Formula	Symmetry	System	Theory	Mean lattice thermal conductivity κL at 300 K (BTE, machine learning potential) [W/(m K)]	Lattice contribution to the thermal conductivity at 300 K, maximum over all directions (Boltzmann transport, machine-learnt potential) [W/(m K)]	LTC in the most thermally resistive direction at 300 K from the phonon Boltzmann equation with MLIP force constants [W/(m K)]	Anisotropy factor κ_lat(max)/κ_lat(min) at T = 300 K from the BTE with MLIP force constants	Average isotopically pure lattice thermal conductivity at 300 K (BTE, machine-learning potential) [W/(m K)]	Phonon ⟨Γ/ω⟩ at 300 K (MLIP, BTE) [%]
Li2ZnW2N4	P3m1, No. 156	temperature: 300	Boltzmann equation in PET-MAD, on a structure that the potential relaxed and DFT didn't	25.51	35.85	4.85	7.39	27.19	0.9